PBE+D3(BJ) gives a sheet of rhombohedral molybdenum disulfide (5-layer stack) a cleaving energy of 0.55 J m-2. LDA predicts that a sheet of ordered MoS$_{1.5}$Se$_{0.5}$ in C2/m (1-layer) has a cleaving energy of 0.33 J m-2.